First-principles data

| compound | symmetry | functional | remark | ω<sub>max</sub>(Γ) with LO-TO splitting [1/cm] |
|---|---|---|---|---|
| WOCl<sub>4</sub> | #79 | PBE+D3 | D3 may have made this false | 885 |